Simulation summary

| formula | symmetry | system | functional | remark | result |
|---|---|---|---|---|---|
| Li2CaPbBr6 | R3 | - | HSE06+BSE | - | binding energy of the lowest zero-momentum exciton 0.858 eV; lowest bright exciton energy 3.864 eV; refractive index at 589 nm including excitonic effects 2.171 |
| CaCe<sub>3</sub>S<sub>4</sub> | Cmmm, #65 | - | DFT-r2SCAN | - | maximum local spin moment 0.786 μ_B |
| Ti2NbCN2 | P63mc | - | isotropic Eliashberg theory in r2SCAN | - | superconducting transition temperature from isotropic Eliashberg theory 15.5 K |
| molybdenite (MoS<sub>2</sub>) | P6<sub>3</sub>/mmc, #194 | Mo-site Re neighboring S-site Se | DFT-HSE06 | the donor level of Re_Mo is probably too deep | pairing energy for Re<sub>Mo</sub><sup>1+</sup> + Se<sub>S</sub><sup>0</sup> ⇌ (Re<sub>Mo</sub>–Se<sub>S</sub>)<sup>1+</sup> (positive if bound) 0.04 eV; pairing energy for Re<sub>Mo</sub><sup>0</sup> + Se<sub>S</sub><sup>0</sup> ⇌ (Re<sub>Mo</sub>–Se<sub>S</sub>)<sup>0</sup> (positive if bound) 0.04 eV; pairing energy for Re<sub>Mo</sub><sup>0</sup> + Se<sub>S</sub><sup>0</sup> + e⁻ ⇌ (Re<sub>Mo</sub>–Se<sub>S</sub>)<sup>1-</sup> (positive if bound) 0.06 eV |
| SbAsTe3 | C2/m | electrons | r2SCAN + SOC | The undoped crystal's own electrons and holes change the coefficient by 10 μV/K or more up to 10¹⁸ per cm³ at 300 K, up to 10¹⁹ at 600 K and up to 10²⁰ at 900 K, and the second set's often at heavier doping and lower temperature too. Those values hang on the gap, and on giving electrons and holes the same relaxation time. r2SCAN usually makes a gap too narrow. HSE06 gives these bands a gap of 0.35 eV | maximum power factor divided by relaxation time at room temperature 9.5 ×10¹⁰ W/(m K² s); maximum power factor divided by relaxation time at 600 K 29 ×10¹⁰ W/(m K² s); maximum power factor divided by relaxation time at 900 K 48 ×10¹⁰ W/(m K² s) |
| CrCoPt<sub>2</sub> | P4/mmm, #123 | - | DFT-r2SCAN | - | asymmetry parameter of the electric field gradient at Cr 0.00; principal EFG component V<sub>zz</sub> at the Co site -2.02 ×10²¹ V/m²; asymmetry parameter of the electric field gradient at Co 0.00 |
| Ba2RuIrO6 | R-3m | - | DFT-HSE06 | - | theoretical smallest valence-to-conduction band separation at the same k-point 1.30 eV |
| Ti<sub>3</sub>WO<sub>8</sub> | Pm, #6 | - | r2SCAN+U | - | theoretical smallest valence-to-conduction band separation at the same k-point 0.60 eV |
| Hf2Ni8AgHg | P-4m2 | 1 + 1 superlattice | DFT (LDA) | doubtful: it includes the strain energy of another functional's geometry | formation enthalpy -0.40 eV/atom |
| Hf<sub>4</sub>Ga<sub>3</sub>Al | Pmm2, #25 | - | DFT-r2SCAN | metallic, and in good metals electrons carry most of the heat | bulk-to-shear modulus ratio 1.71; v<sub>l</sub> 4.66 km/s; shear wave velocity 2.67 km/s; mean sound velocity v<sub>m</sub> 2.97 km/s; Θ<sub>D</sub> 333 K; κ<sub>L</sub>,min 0.79 W/m-K |
| NaCuZrCl6 | P-31c | - | r2SCAN+rVV10 shifted to the HSE06 gap | - | theoretical absorption onset relative to the band gap 0.02 eV; direct absorption edge (α = 10 μm⁻¹) 2.74 eV; direct contribution to the absorption coefficient at 589 nm 0.00 per μm; η<sub>max</sub> of an ideal 0.5 μm thick solar cell (direct transitions only) 7.1 % |
| Pb<sub>2</sub>MnTe<sub>4</sub> | R-3m, #166 | - | v2-sregTM | - | net magnetization 0.51 μB/atom |
| Zr<sub>2</sub>Ti<sub>4</sub>Co<sub>3</sub>N<sub>3</sub> | C2/c, #15 | - | DFT-r2SCAN | - | shortest Ti–N distance 2.05 angstrom; shortest Zr–N distance 2.32 angstrom; shortest Ti–Co distance 2.54 angstrom |
| TiNbMoGa | P4mm, #99 | - | DFT-r2SCAN | - | density of electronic states at ε<sub>F</sub> 0.38 per eV per atom |
| PtPd<sub>2</sub>Cd | P4/mmm, #123 | - | DFT (LDA) | - | density of states within about 0.2 eV of the Fermi energy 0.855 states/eV per atom |
| NaAgMoCl<sub>6</sub> | P-31c, #163 | - | r2SCAN+U | - | effective valence band density of states (300 K) 2.3e+20 cm^-3; valence-band separation E<sub>v1</sub> − E<sub>v2</sub> within the VBM spin channel 0.00 eV; magnitude of the VBM offset between spin channels 0.23 eV |
| Ca<sub>2</sub>PdF<sub>6</sub> | Cmce, #64 | - | DFT-r2SCAN | - | electron band mass 44.00 m_e |
| Zr6InAl | Pm-3 | - | DFT-r2SCAN | - | reflectance at 450 nm 62 %; reflectance at 550 nm 59 %; reflectance at 633 nm 62 %; reflectance at 650 nm 62 % |
| MnAuAl<sub>2</sub> | P4/mmm, #123 | - | DFT-r2SCAN | - | magnetization 0.61 T; Fermi-level spin polarization -24 % |
| MgNiGeO<sub>4</sub> | Imma, #74 | temp. 600 K | r2SCAN+U | - | force from third-order IFCs as % of that from second-order IFCs at classical thermal displacements 23; percent of heat-carrying phonon scattering due to four-phonon processes 5; percent of lattice heat conduction due to interband phonon tunneling 5 |
| Ca<sub>2</sub>SiO<sub>4</sub> | C2, #5 | - | DFT-HSE06 | - | theoretical band-gap energy 5.87 eV |
| Li<sub>2</sub>CrVO<sub>4</sub> | P2/m, #10 | - | r2SCAN+U | - | electron band mass 3.40 m_e |
| Sr<sub>2</sub>CaBN<sub>3</sub> | P4/mmm, #123 | vacant Sr site, under the most favorable growth conditions for the defect | r2SCAN with HSE06 band edges | further charges may be stable | formation energy ΔE<sub>f</sub> with the Fermi level at the center of the bandgap 2.09 eV |
| CoCr<sub>2</sub>TiO<sub>6</sub> | R3, #146 | - | r2SCAN+U | - | mean atoms-in-molecules (AIM) basin volume for Co 9.1 Å^3; mean atoms-in-molecules (AIM) basin volume for Cr 7.7 Å^3; mean atoms-in-molecules (AIM) basin volume for Ti 6.9 Å^3; mean atoms-in-molecules (AIM) basin volume for O 11.4 Å^3 |